DFT results

When Ce2SiGe (Pmn21, no. 31) is calculated with DFT (LDA), the conventional cell volume (8 atoms) is 179.0 Å³.
We ran DFT-r2SCAN on Ni9Zn2Ga4Al3 (P31m, no. 157) and found that its conventional cell volume is 211.9 Å³ and its number of atoms in the cell is 18.